{"compound": "A-site-ordered Mn2NdBaO6", "method": "r2SCAN+U", "states at the Fermi level per eV per atom of its element (Ba 5d)": 0.002, "states at the Fermi level per eV per atom of its element (Nd 5d)": 0.003, "states at the Fermi level per eV per atom of its element (Mn 3d)": 0.26, "states at the Fermi level per eV per atom of its element (O 2p)": 0.057}
{"compound": "Cu4Zn5Al", "space_group": "C2/m", "method": "r2SCAN", "states at the Fermi level per eV per atom of its element (Cu 3d)": 0.073, "states at the Fermi level per eV per atom of its element (Zn 3d)": 0.006, "states at the Fermi level per eV per atom of its element (Al 3p)": 0.49}
{"compound": "LiBaIn", "space_group": "I4/mmm", "method": "r2SCAN", "states at the Fermi level per eV per atom of its element (Ba 5d)": 0.59, "states at the Fermi level per eV per atom of its element (In 5s)": 0.015, "states at the Fermi level per eV per atom of its element (In 5p)": 0.77}
{"compound": "In2Cs3Cl7", "space_group": "No. 139", "method": "r2SCAN+rVV10", "states at the Fermi level per eV per atom of its element (In 5s)": 0.52, "states at the Fermi level per eV per atom of its element (In 5p)": 0.069, "states at the Fermi level per eV per atom of its element (Cl 3p)": 0.090}
{"compound": "Pd12AuIn3", "space_group": "P4/mmm", "method": "r2SCAN", "states at the Fermi level per eV per atom of its element (Pd 4d)": 0.76, "states at the Fermi level per eV per atom of its element (Au 5d)": 0.12, "states at the Fermi level per eV per atom of its element (In 5s)": 0.14, "states at the Fermi level per eV per atom of its element (In 5p)": 0.13}
{"compound": "AlAuCe", "space_group": "No. 62", "method": "r2SCAN", "states at the Fermi level per eV per atom of its element (Ce 5d)": 0.95, "states at the Fermi level per eV per atom of its element (Ce 4f)": 0.84, "states at the Fermi level per eV per atom of its element (Au 5d)": 0.10, "states at the Fermi level per eV per atom of its element (Al 3p)": 0.71}
{"compound": "SnCo3Te5", "space_group": "No. 10", "method": "r2SCAN", "states at the Fermi level per eV per atom of its element (Co 3d)": 0.46, "states at the Fermi level per eV per atom of its element (Sn 5s)": 0.044, "states at the Fermi level per eV per atom of its element (Sn 5p)": 0.19, "states at the Fermi level per eV per atom of its element (Te 5s)": 0.028, "states at the Fermi level per eV per atom of its element (Te 5p)": 0.23}
{"compound": "Cr4Al8Si3", "space_group": "P-1", "method": "r2SCAN", "states at the Fermi level per eV per atom of its element (Cr 3d)": 0.51, "states at the Fermi level per eV per atom of its element (Al 3p)": 0.091, "states at the Fermi level per eV per atom of its element (Si 3p)": 0.053}
{"compound": "Ir4CaGe6", "space_group": "No. 121", "method": "r2SCAN", "states at the Fermi level per eV per atom of its element (Ca 3d)": 0.085, "states at the Fermi level per eV per atom of its element (Ir 5d)": 0.14, "states at the Fermi level per eV per atom of its element (Ge 4s)": 0.016, "states at the Fermi level per eV per atom of its element (Ge 4p)": 0.14}
{"compound": "NpPtMg2O8", "space_group": "No. 65", "method": "r2SCAN", "states at the Fermi level per eV per atom of its element (Pt 5d)": 0.29, "states at the Fermi level per eV per atom of its element (Np 6d)": 0.004, "states at the Fermi level per eV per atom of its element (Np 5f)": 1.99, "states at the Fermi level per eV per atom of its element (O 2p)": 0.082}
{"compound": "Ag4Mg3", "space_group": "No. 139", "method": "r2SCAN", "states at the Fermi level per eV per atom of its element (Ag 4d)": 0.028}
{"compound": "AlGa6Zn", "space_group": "No. 38", "method": "r2SCAN", "states at the Fermi level per eV per atom of its element (Zn 3d)": 0.011, "states at the Fermi level per eV per atom of its element (Ga 4s)": 0.085, "states at the Fermi level per eV per atom of its element (Ga 4p)": 0.23, "states at the Fermi level per eV per atom of its element (Al 3p)": 0.21}
{"compound": "CrInTe3", "space_group": "No. 11", "method": "r2SCAN+rVV10", "states at the Fermi level per eV per atom of its element (In 5s)": 0.13, "states at the Fermi level per eV per atom of its element (In 5p)": 0.063, "states at the Fermi level per eV per atom of its element (Cr 3d)": 0.10, "states at the Fermi level per eV per atom of its element (Te 5s)": 0.003, "states at the Fermi level per eV per atom of its element (Te 5p)": 0.15}
{"compound": "ZrPdSn", "space_group": "Pnma", "method": "r2SCAN", "states at the Fermi level per eV per atom of its element (Zr 4d)": 0.24, "states at the Fermi level per eV per atom of its element (Pd 4d)": 0.060, "states at the Fermi level per eV per atom of its element (Sn 5s)": 0.001, "states at the Fermi level per eV per atom of its element (Sn 5p)": 0.044}
{"compound": "Al4IrRhSc2", "space_group": "No. 38", "method": "r2SCAN", "states at the Fermi level per eV per atom of its element (Sc 3d)": 0.86, "states at the Fermi level per eV per atom of its element (Rh 4d)": 0.34, "states at the Fermi level per eV per atom of its element (Ir 5d)": 0.36, "states at the Fermi level per eV per atom of its element (Al 3p)": 0.41}
{"compound": "CoMgLa2Ca", "space_group": "No. 123", "method": "r2SCAN", "states at the Fermi level per eV per atom of its element (Ca 3d)": 0.46, "states at the Fermi level per eV per atom of its element (La 5d)": 0.97, "states at the Fermi level per eV per atom of its element (La 4f)": 0.073, "states at the Fermi level per eV per atom of its element (Co 3d)": 0.39}
{"compound": "Ga5AuBa2", "space_group": "No. 63", "method": "r2SCAN", "states at the Fermi level per eV per atom of its element (Ba 5d)": 0.46, "states at the Fermi level per eV per atom of its element (Au 5d)": 0.066, "states at the Fermi level per eV per atom of its element (Ga 4s)": 0.030, "states at the Fermi level per eV per atom of its element (Ga 4p)": 0.38}
{"compound": "IrFe8Nb3", "space_group": "No. 160", "method": "r2SCAN", "states at the Fermi level per eV per atom of its element (Nb 4d)": 1.38, "states at the Fermi level per eV per atom of its element (Fe 3d)": 0.67, "states at the Fermi level per eV per atom of its element (Ir 5d)": 0.68}
{"compound": "L12 TiPt3", "space_group": "Pm-3m", "method": "r2SCAN", "states at the Fermi level per eV per atom of its element (Ti 3d)": 0.48, "states at the Fermi level per eV per atom of its element (Pt 5d)": 0.15}
{"compound": "RbZnSbTe3", "space_group": "Cmcm", "method": "r2SCAN+rVV10", "states at the Fermi level per eV per atom of its element (Zn 3d)": 0.001, "states at the Fermi level per eV per atom of its element (Sb 5s)": 0.016, "states at the Fermi level per eV per atom of its element (Sb 5p)": 0.057, "states at the Fermi level per eV per atom of its element (Te 5s)": 0.001, "states at the Fermi level per eV per atom of its element (Te 5p)": 0.024}
{"compound": "AgCaGe2", "space_group": "No. 62", "method": "r2SCAN", "states at the Fermi level per eV per atom of its element (Ca 3d)": 0.22, "states at the Fermi level per eV per atom of its element (Ag 4d)": 0.070, "states at the Fermi level per eV per atom of its element (Ge 4s)": 0.018, "states at the Fermi level per eV per atom of its element (Ge 4p)": 0.30}
{"compound": "AlPt3Ti", "space_group": "No. 15", "method": "r2SCAN", "states at the Fermi level per eV per atom of its element (Ti 3d)": 0.75, "states at the Fermi level per eV per atom of its element (Pt 5d)": 0.21, "states at the Fermi level per eV per atom of its element (Al 3p)": 0.22}
{"compound": "MgHf5Zn6", "space_group": "Immm", "method": "r2SCAN", "states at the Fermi level per eV per atom of its element (Hf 5d)": 1.01, "states at the Fermi level per eV per atom of its element (Zn 3d)": 0.015}
{"compound": "AlZrSi", "space_group": "No. 63", "method": "r2SCAN", "states at the Fermi level per eV per atom of its element (Zr 4d)": 0.88, "states at the Fermi level per eV per atom of its element (Al 3p)": 0.15, "states at the Fermi level per eV per atom of its element (Si 3p)": 0.14}
{"compound": "Ir3Nb12Ta", "space_group": "No. 47", "method": "r2SCAN", "states at the Fermi level per eV per atom of its element (Ta 5d)": 1.01, "states at the Fermi level per eV per atom of its element (Nb 4d)": 0.67, "states at the Fermi level per eV per atom of its element (Ir 5d)": 0.32}
{"compound": "Pu3BiTl3Se8", "space_group": "No. 166", "method": "r2SCAN+rVV10", "states at the Fermi level per eV per atom of its element (Se 4p)": 0.056}
{"compound": "RuZr4Sc", "space_group": "No. 12", "method": "r2SCAN", "states at the Fermi level per eV per atom of its element (Sc 3d)": 0.64, "states at the Fermi level per eV per atom of its element (Zr 4d)": 0.77, "states at the Fermi level per eV per atom of its element (Ru 4d)": 0.26}
{"compound": "InCu4Gd", "space_group": "No. 216", "method": "r2SCAN", "states at the Fermi level per eV per atom of its element (Gd 5d)": 0.041, "states at the Fermi level per eV per atom of its element (Gd 4f)": 0.002, "states at the Fermi level per eV per atom of its element (Cu 3d)": 0.007, "states at the Fermi level per eV per atom of its element (In 5s)": 0.00, "states at the Fermi level per eV per atom of its element (In 5p)": 0.056}
{"compound": "tetragonal Heusler SnFeRh2", "method": "r2SCAN", "states at the Fermi level per eV per atom of its element (Rh 4d)": 0.23, "states at the Fermi level per eV per atom of its element (Fe 3d)": 0.29, "states at the Fermi level per eV per atom of its element (Sn 5s)": 0.022, "states at the Fermi level per eV per atom of its element (Sn 5p)": 0.16}
{"compound": "ZrPdAl5", "space_group": "P4/mmm", "method": "r2SCAN", "states at the Fermi level per eV per atom of its element (Zr 4d)": 0.73, "states at the Fermi level per eV per atom of its element (Pd 4d)": 0.14, "states at the Fermi level per eV per atom of its element (Al 3p)": 0.24}
{"compound": "BiRuMg", "space_group": "No. 129", "method": "r2SCAN", "states at the Fermi level per eV per atom of its element (Ru 4d)": 0.87, "states at the Fermi level per eV per atom of its element (Bi 6s)": 0.030, "states at the Fermi level per eV per atom of its element (Bi 6p)": 0.54}
{"compound": "Al23Ni6La4", "space_group": "No. 12", "method": "r2SCAN", "states at the Fermi level per eV per atom of its element (La 5d)": 0.41, "states at the Fermi level per eV per atom of its element (La 4f)": 0.083, "states at the Fermi level per eV per atom of its element (Ni 3d)": 0.19, "states at the Fermi level per eV per atom of its element (Al 3p)": 0.18}